First-principles data

compound, space group, system, theory, remark, result, experimental value
Nd3VO4Se3, "Pm, monoclinic", -, r2SCAN shifted to the HSE06 gap, -, static index of refraction (electronic only) 2.46; high-frequency relative permittivity 6.06; index of refraction n for 589 nm light 2.68; birefringence Δn at long wavelengths 0.569; optical birefringence at 589 nm 0.805; threshold energy for direct absorption of 1 per micrometer 2.35 eV, -
strontium iron molybdenum oxide (Sr4Fe3MoO12), "P4/mmm, tetragonal", -, r2SCAN+U, -, electron effective mass 0.96 m_0, -
scandium aluminum silicide (ScAlSi), "P-62m, hexagonal", -, PET-OMAD-S (machine-learned potential), -, bulk modulus B_0 95 GPa, -
cesium potassium aluminum antimonide (Cs6K3AlSb4), "P63/mmc, hexagonal", -, r2SCAN+rVV10, -, energy above hull (E_hull) 0.0 meV atom⁻¹; cohesive energy (E_coh) 2.23 eV per atom; crystallographic density D_x 3.99 g/cm³; DFT+SOC formation energy -0.638 eV per atom, -
C3H7N3O3S, P21/c, -, r2SCAN+rVV10, -, average Bader volume per C atom 9.5 Å^3; average Bader volume per H atom 4.4 Å^3; average Bader volume per O atom 17.2 Å^3; average Bader volume per N atom 14.5 Å^3; average Bader volume per S atom 5.1 Å^3, -
In2Se (indium(I) selenide), "P-3m1, trigonal", (11-20) in-plane biaxial strain of -0.5%, HSE, -, "near-Fermi-level density of states (DOS, window half-width ≈ 0.2 eV) 0.260 states/eV per atom; average electron speed at the Fermi level 8.717 10⁵ m/s; energy difference ΔE with respect to the unstrained lattice 0.271 meV atom⁻¹; mean in-plane stress σ_∥ (positive = tensile) -0.312 GPa", -
yttrium zirconium phosphide (Y2ZrP3), "I4/mmm, tetragonal", -, MACE-MPA-0 (machine-learned potential), without LO-TO splitting, top zone-centre optical mode 324 1/cm, -
iron iridium oxide (FeIrO4), "Cmmm, orthorhombic", "temperature: 300, mass of: Ir, mass: 56.0", "Boltzmann equation in the hybrid HSE06, with Ir's mass set to 56", -, "phonon ⟨Γ/ω⟩ at 300 K (HSE06, BTE, modified mass for one element) 1.20 %; wave-like tunneling fraction of κ_L at 300 K from the HSE06 Boltzmann transport equation with one element's atomic mass altered 1.00 %; proportion of heat-carrying phonon scattering due to 4-phonon interactions at 300 K (Peierls-Boltzmann equation, HSE06 hybrid functional, one element assigned a different mass) 6.0 %; MFP above which phonons carry half of the heat at 300 K (HSE06 Boltzmann transport, mass of one element altered) 43.9 nm", -
MgTe, I4/m, -, r2SCAN+rVV10, -, energy above hull (E_hull) 111 meV atom⁻¹; cohesive energy (E_coh) 3.08 eV per atom; crystallographic density D_x 3.23 g/cm³; DFT+SOC formation energy -0.909 eV per atom, "MgTe (phase not stated): cohesive energy 571 kJ/mol (heats of formation); MgTe (wurtzite (B4), P63mc): formation enthalpy -208 kJ/mol (298 K); MgTe (wurtzite, P63mc): density 3.85 g/cm³"
As5P3, P1, P1 order with 58% unlike pairs, SOGGA, doubtful: it includes the strain energy of another functional's geometry, "E − E(P1 order, 75% unlike pairs) -10.60 meV atom⁻¹", -
cerium manganese gallium sulfide (Ce3MnGaS7), "P63, hexagonal", at a temperature of 600 K, r²SCAN, -, median mean free path Λ of thermal energy carriers 23 nm; median v_g of heat-carrying phonons 2.4 km/s; thermal-conductivity-weighted median phonon lifetime 7.2 ps, -
CaYAg6, Pm-3, -, r²SCAN, -, CIELAB lightness L* 84; CIE a* -4; yellowness (b*) 9; chroma C* 10, -
Y(SeO3)F, "P21/m, monoclinic", "O vacancy, crystallographic site 2e, x/a = 0.08, y/b = 0.25, z/c = 0.48", r2SCAN with HSE06 band edges, further charges may be stable, ZPL energy for electron capture by the +1 charge state 3.43 eV; Franck–Condon shift for electron capture at charge +1 1.13 eV; average phonon energy for electron capture in charge state +1 68 meV; lower bound on the HR factor for electron capture at charge +1 16.6; classical CC-diagram barrier to nonradiative electron trapping by a defect of charge +1 1.17 eV; peak photon energy emitted if electron capture by the +1 charge state is radiative 2.30 eV, -
Ti3GaC2 MAX phase, -, -, r²SCAN, -, Ti-projected mean phonon frequency 298 1/cm; Ga-projected mean phonon frequency 129 1/cm; C-projected mean phonon frequency 602 1/cm, -
Ba(N3)2 (barium azide), "P21/m, monoclinic", "H at an interstitial site, at the defect's most favorable μ limit", r2SCAN with HSE06 band edges, -, formation energy in the +1 charge state with the Fermi level at the valence band maximum -0.52 eV; formation energy in the 0 charge state with the Fermi level at the valence band maximum 1.62 eV; formation energy in the -1 charge state with the Fermi level at the valence band maximum 5.00 eV, -
monoclinic ZrO2, P21/c, Sc on Zr's site next to Ti on Zr's site, HSE, the host may rearrange around Sc_Zr–Ti_Zr(+2); another spin is within 0.1 eV, net spin moment at charge +2 3 Bohr magnetons, -